compound; space group; theory; result
UO3; P6/mmm; r²SCAN+rVV10; unit-cell volume (4 atoms) 53.81 Å³
Tb5Sb4Te; Immm; r²SCAN; unit-cell volume (20 atoms) 597.8 Å³